Calculated properties

[r2SCAN meta-GGA] Cs2F6Hf in Cmcm, No. 63: density = 5.81 g cm⁻³, decomposition energy ΔEd (compound minus competing phases) = 45 meV/atom, energy of cohesion = 5.12 eV per atom
[r2SCAN meta-GGA] Ag2BaSiTe4 in I222, No. 23: density = 5.72 g cm⁻³, energy of cohesion = 3.32 eV per atom
[r2SCAN meta-GGA] PPd6Si in Amm2, No. 38: density = 10.03 g cm⁻³, decomposition energy ΔEd (compound minus competing phases) = 31 meV/atom, energy of cohesion = 4.61 eV per atom, DOS at the Fermi level = 0.33 per eV per atom
[DFT (PBEsol)] MgO, under biaxial strain of +2.4% in the (001) plane: density = 3.454 g cm⁻³, average nearest-neighbor distance = 2.079 Å, shortest Mg–neighbor distance in the first coordination shell = 2.079 Å, first-shell Mg bond distance (max.) = 2.159 Å, lattice strain perpendicular to the (001) planes = -1.396 %; vs measured: unstrained MgO (periclase, Fm-3m): density = 3.58 g/cm³ (298 K)